DFT results

| formula | space group | functional | result |
|---|---|---|---|
| Pt2CoRu5Al8 | No. 139 | r2SCAN meta-GGA | unit cell volume (Z = 2) 424.0 Å³ |
| RhCo | P-6m2 | SevenNet-l3i5 (machine-learned potential) | unit cell volume 25.11 Å³; number of formula units Z 1; volume per atom 12.55 Å³ |
| tetragonal spinel CdMn2O4 | - | r2SCAN meta-GGA | unit-cell volume 333.5 Å³; number of atoms in the cell 28 |
| Mg3ZnInGa7Te16 | P-4 | r2SCAN meta-GGA | conventional cell volume 915.9 Å³; number of formula units Z 1; volume per atom 32.71 Å³ |